Calculated properties

ZnGaAlTe4 (zinc gallium aluminum telluride) (#82) / HSE06 + SOC / undoped electrical conductivity over relaxation time at 900 K: 0.00014 ×10¹⁸ per Ω m s
Ag2ScInO4 (silver scandium indium oxide) (#164) / r2SCAN + SOC (remark: The undoped crystal's own electrons and holes change the coefficient by 10 μV/K or more up to 10¹⁸ per cm³ at 900 K, and the second set's often at heavier doping and lower temperature too. Those values hang on the gap, and on giving electrons and holes the same relaxation time. r2SCAN usually makes a gap too narrow. HSE06 gives these bands a gap of 2.16 eV) / undoped electrical conductivity over relaxation time at 900 K: 0.0064 ×10¹⁸ per Ω m s
RbInTe2 (rubidium indium telluride) (#140) / HSE06 + SOC / σaa/τ at zero doping and T = 900 K: 0.00025 ×10¹⁸ per Ω m s / undoped electrical conductivity over relaxation time along the c axis at 900 K: 0.00037 ×10¹⁸ per Ω m s
HgCd2Se2S (#36) / HSE06 + SOC / undoped electrical conductivity over relaxation time at 600 K: 7.7e-05 ×10¹⁸ per Ω m s / undoped electrical conductivity over relaxation time at 900 K: 0.0053 ×10¹⁸ per Ω m s
ordered Mg0.5Hg0.5Se (#160) / r2SCAN + SOC (remark: The undoped crystal's own electrons and holes change the coefficient by 10 μV/K or more up to 10¹⁸ per cm³ at 600 K and up to 10¹⁹ at 900 K, and the second set's often at heavier doping and lower temperature too. Those values, of which some even have their sign reversed, hang on the gap, and on giving electrons and holes the same relaxation time. r2SCAN usually makes a gap too narrow. HSE06 gives these bands a gap of 1.00 eV) / σaa/τ at zero doping and T = 300 K: 1.6e-05 ×10¹⁸ per Ω m s / σaa/τ at zero doping and T = 600 K: 0.015 ×10¹⁸ per Ω m s / σaa/τ at zero doping and T = 900 K: 0.18 ×10¹⁸ per Ω m s / undoped electrical conductivity over relaxation time along the c axis at 300 K: 8.5e-06 ×10¹⁸ per Ω m s / undoped electrical conductivity over relaxation time along the c axis at 600 K: 0.0083 ×10¹⁸ per Ω m s / undoped electrical conductivity over relaxation time along the c axis at 900 K: 0.10 ×10¹⁸ per Ω m s
Sr2SnTe3 (strontium tin telluride) (#71) / r2SCAN + SOC (remark: The undoped crystal's own electrons and holes change the coefficient by 10 μV/K or more up to 10¹⁸ per cm³ at 900 K, and the second set's often at heavier doping and lower temperature too. Those values hang on the gap, and on giving electrons and holes the same relaxation time. r2SCAN usually makes a gap too narrow. HSE06 gives these bands a gap of 1.56 eV) / undoped electrical conductivity over relaxation time at 900 K: 0.012 ×10¹⁸ per Ω m s
orthorhombic TiNiSi (Pnma) / r2SCAN + SOC (remark: The undoped crystal's own electrons and holes change the coefficient by 10 μV/K or more up to 10²¹ per cm³ at 300 K, up to 10²¹ at 600 K and up to 10²¹ at 900 K, and the second set's often at heavier doping and lower temperature too. Those values, of which some even have their sign reversed, hang on the overlap, and on giving electrons and holes the same relaxation time. HSE06 gives these bands no gap) / undoped electrical conductivity over relaxation time along the c axis at 300 K: 18 ×10¹⁸ per Ω m s / undoped electrical conductivity over relaxation time along the c axis at 600 K: 25 ×10¹⁸ per Ω m s / undoped electrical conductivity over relaxation time along the c axis at 900 K: 34 ×10¹⁸ per Ω m s
SrYCuTe2S (#63) / r2SCAN + SOC (remark: The undoped crystal's own electrons and holes change the coefficient by 10 μV/K or more up to 10¹⁸ per cm³ at 900 K, and the second set's often at heavier doping and lower temperature too. Those values hang on the gap, and on giving electrons and holes the same relaxation time. r2SCAN usually makes a gap too narrow. HSE06 gives these bands a gap of 1.04 eV) / σaa/τ at zero doping and T = 600 K: 0.0064 ×10¹⁸ per Ω m s / σaa/τ at zero doping and T = 900 K: 0.12 ×10¹⁸ per Ω m s / undoped electrical conductivity over relaxation time along the b axis at 600 K: 0.0035 ×10¹⁸ per Ω m s / undoped electrical conductivity over relaxation time along the b axis at 900 K: 0.064 ×10¹⁸ per Ω m s / undoped electrical conductivity over relaxation time along the c axis at 600 K: 0.0017 ×10¹⁸ per Ω m s / undoped electrical conductivity over relaxation time along the c axis at 900 K: 0.029 ×10¹⁸ per Ω m s
CaLaBiTe (R3m) / r2SCAN + SOC (remark: The undoped crystal's own electrons and holes change the coefficient by 10 μV/K or more up to 10¹⁹ per cm³ at 300 K, up to 10¹⁹ at 600 K and up to 10²⁰ at 900 K, and the second set's often at heavier doping and lower temperature too. Those values, of which some even have their sign reversed, hang on the gap, and on giving electrons and holes the same relaxation time. r2SCAN usually makes a gap too narrow. HSE06 gives these bands a gap of 0.14 eV) / undoped electrical conductivity over relaxation time at 300 K: 0.17 ×10¹⁸ per Ω m s / undoped electrical conductivity over relaxation time at 600 K: 1.5 ×10¹⁸ per Ω m s / undoped electrical conductivity over relaxation time at 900 K: 3.9 ×10¹⁸ per Ω m s
BaPd2P4 (barium palladium phosphide) (#139) / r2SCAN + SOC (remark: The undoped crystal's own electrons and holes change the coefficient by 10 μV/K or more up to 10²¹ per cm³ at 300 K, up to 10²¹ at 600 K and up to 10²¹ at 900 K, and the second set's often at heavier doping and lower temperature too. Those values hang on the overlap, and on giving electrons and holes the same relaxation time. r2SCAN can close a real gap. HSE06 gives these bands no gap) / σaa/τ at zero doping and T = 300 K: 190 ×10¹⁸ per Ω m s / σaa/τ at zero doping and T = 600 K: 190 ×10¹⁸ per Ω m s / σaa/τ at zero doping and T = 900 K: 200 ×10¹⁸ per Ω m s / undoped electrical conductivity over relaxation time along the c axis at 300 K: 130 ×10¹⁸ per Ω m s / undoped electrical conductivity over relaxation time along the c axis at 600 K: 130 ×10¹⁸ per Ω m s / undoped electrical conductivity over relaxation time along the c axis at 900 K: 130 ×10¹⁸ per Ω m s
ordered CdTe0.75S0.25 (#25) / r2SCAN + SOC (remark: The undoped crystal's own electrons and holes change the coefficient by 10 μV/K or more up to 10¹⁸ per cm³ at 900 K, and the second set's often at heavier doping and lower temperature too. Those values hang on the gap, and on giving electrons and holes the same relaxation time. r2SCAN usually makes a gap too narrow. HSE06 gives these bands a gap of 1.15 eV) / σaa/τ at zero doping and T = 600 K: 0.0015 ×10¹⁸ per Ω m s / σaa/τ at zero doping and T = 900 K: 0.036 ×10¹⁸ per Ω m s / undoped electrical conductivity over relaxation time along the b axis at 600 K: 0.0011 ×10¹⁸ per Ω m s / undoped electrical conductivity over relaxation time along the b axis at 900 K: 0.027 ×10¹⁸ per Ω m s / undoped electrical conductivity over relaxation time along the c axis at 600 K: 0.0012 ×10¹⁸ per Ω m s / undoped electrical conductivity over relaxation time along the c axis at 900 K: 0.030 ×10¹⁸ per Ω m s
Ag2Te2O7 (Imma) / HSE06 + SOC / undoped electrical conductivity over relaxation time at 600 K: 0.025 ×10¹⁸ per Ω m s / undoped electrical conductivity over relaxation time at 900 K: 0.35 ×10¹⁸ per Ω m s
ordered CdTe0.5Se0.5 (#156) / r2SCAN + SOC (remark: The undoped crystal's own electrons and holes change the coefficient by 10 μV/K or more up to 10¹⁸ per cm³ at 600 K and up to 10¹⁹ at 900 K, and the second set's often at heavier doping and lower temperature too. Those values, of which some even have their sign reversed, hang on the gap, and on giving electrons and holes the same relaxation time. r2SCAN usually makes a gap too narrow. HSE06 gives these bands a gap of 0.78 eV) / undoped electrical conductivity over relaxation time at 300 K: 0.00018 ×10¹⁸ per Ω m s / undoped electrical conductivity over relaxation time at 600 K: 0.036 ×10¹⁸ per Ω m s / undoped electrical conductivity over relaxation time at 900 K: 0.27 ×10¹⁸ per Ω m s
Pd3Bi2S2 (I213) / r2SCAN + SOC (remark: The undoped crystal's own electrons and holes change the coefficient by 10 μV/K or more up to 10²¹ per cm³ at 300 K, up to 10²¹ at 600 K and up to 10²¹ at 900 K, and the second set's often at heavier doping and lower temperature too. Those values, of which some even have their sign reversed, hang on the overlap, and on giving electrons and holes the same relaxation time. r2SCAN can close a real gap) / undoped electrical conductivity over relaxation time at 300 K: 150 ×10¹⁸ per Ω m s / undoped electrical conductivity over relaxation time at 600 K: 150 ×10¹⁸ per Ω m s / undoped electrical conductivity over relaxation time at 900 K: 150 ×10¹⁸ per Ω m s
half-Heusler TiCoSb / r2SCAN + SOC (remark: The undoped crystal's own electrons and holes change the coefficient by 10 μV/K or more up to 10¹⁸ per cm³ at 900 K, and the second set's often at heavier doping and lower temperature too. Those values hang on the gap, and on giving electrons and holes the same relaxation time. HSE06 gives these bands a gap of 1.40 eV) / undoped electrical conductivity over relaxation time at 600 K: 0.00023 ×10¹⁸ per Ω m s / undoped electrical conductivity over relaxation time at 900 K: 0.021 ×10¹⁸ per Ω m s
Zr2TiPd4As4 (Pm) / HSE06 + SOC / ratio of electrical conductivity to relaxation time along the highest-conductivity axis at 300 K without doping: 40 ×10¹⁸ per Ω m s / ratio of electrical conductivity to relaxation time along the highest-conductivity axis at 600 K without doping: 40 ×10¹⁸ per Ω m s / ratio of electrical conductivity to relaxation time along the highest-conductivity axis at 900 K without doping: 41 ×10¹⁸ per Ω m s / second-largest principal value of intrinsic σ/τ at 300 K: 31 ×10¹⁸ per Ω m s / second-largest principal value of intrinsic σ/τ at 600 K: 33 ×10¹⁸ per Ω m s / second-largest principal value of intrinsic σ/τ at 900 K: 36 ×10¹⁸ per Ω m s
AuIrSe2 (gold iridium selenide) (#166) / HSE06 + SOC / undoped electrical conductivity over relaxation time at 900 K: 0.0037 ×10¹⁸ per Ω m s
Ag2In2TeSe3 (C2) / r2SCAN + SOC (remark: The undoped crystal's own electrons and holes change the coefficient by 10 μV/K or more up to 10¹⁸ per cm³ at 600 K and up to 10¹⁹ at 900 K, and the second set's often at heavier doping and lower temperature too. Those values, of which some even have their sign reversed, hang on the gap, and on giving electrons and holes the same relaxation time. r2SCAN usually makes a gap too narrow. HSE06 gives these bands a gap of 0.85 eV) / ratio of electrical conductivity to relaxation time along the highest-conductivity axis at 300 K without doping: 0.00077 ×10¹⁸ per Ω m s / ratio of electrical conductivity to relaxation time along the highest-conductivity axis at 600 K without doping: 0.085 ×10¹⁸ per Ω m s / ratio of electrical conductivity to relaxation time along the highest-conductivity axis at 900 K without doping: 0.52 ×10¹⁸ per Ω m s / second-largest principal value of intrinsic σ/τ at 300 K: 0.00065 ×10¹⁸ per Ω m s / second-largest principal value of intrinsic σ/τ at 600 K: 0.076 ×10¹⁸ per Ω m s / second-largest principal value of intrinsic σ/τ at 900 K: 0.47 ×10¹⁸ per Ω m s
BiP5 (P21/m) / r2SCAN + SOC (remark: The undoped crystal's own electrons and holes change the coefficient by 10 μV/K or more up to 10²⁰ per cm³ at 300 K, up to 10²⁰ at 600 K and up to 10²⁰ at 900 K, and the second set's often at heavier doping and lower temperature too. Those values, of which some even have their sign reversed, hang on the overlap, and on giving electrons and holes the same relaxation time. r2SCAN can close a real gap. HSE06 gives these bands no gap) / ratio of electrical conductivity to relaxation time along the highest-conductivity axis at 300 K without doping: 28 ×10¹⁸ per Ω m s / ratio of electrical conductivity to relaxation time along the highest-conductivity axis at 600 K without doping: 35 ×10¹⁸ per Ω m s / ratio of electrical conductivity to relaxation time along the highest-conductivity axis at 900 K without doping: 44 ×10¹⁸ per Ω m s / second-largest principal value of intrinsic σ/τ at 300 K: 19 ×10¹⁸ per Ω m s / second-largest principal value of intrinsic σ/τ at 600 K: 21 ×10¹⁸ per Ω m s / second-largest principal value of intrinsic σ/τ at 900 K: 25 ×10¹⁸ per Ω m s
WMoSe3S (#187) / HSE06 + SOC / σaa/τ at zero doping and T = 600 K: 0.0029 ×10¹⁸ per Ω m s / σaa/τ at zero doping and T = 900 K: 0.060 ×10¹⁸ per Ω m s
P-AuBr / r2SCAN + SOC / undoped electrical conductivity over relaxation time at 900 K: 0.00026 ×10¹⁸ per Ω m s
Ca4AsPO (#107) / r2SCAN + SOC / undoped electrical conductivity over relaxation time at 900 K: 0.00030 ×10¹⁸ per Ω m s
Ba2Cu2ZrS5 (barium copper zirconium sulfide) (#12) / HSE06 + SOC / ratio of electrical conductivity to relaxation time along the highest-conductivity axis at 600 K without doping: 0.00088 ×10¹⁸ per Ω m s / ratio of electrical conductivity to relaxation time along the highest-conductivity axis at 900 K without doping: 0.039 ×10¹⁸ per Ω m s / second-largest principal value of intrinsic σ/τ at 600 K: 0.00035 ×10¹⁸ per Ω m s / second-largest principal value of intrinsic σ/τ at 900 K: 0.015 ×10¹⁸ per Ω m s / undoped electrical conductivity normalised by relaxation time τ (third principal axis, 600 K): 0.00017 ×10¹⁸ per Ω m s / undoped electrical conductivity normalised by relaxation time τ (third principal axis, 900 K): 0.0063 ×10¹⁸ per Ω m s
ordered Mg0.25Hg0.75S (#215) / HSE06 + SOC / undoped electrical conductivity over relaxation time at 900 K: 0.0020 ×10¹⁸ per Ω m s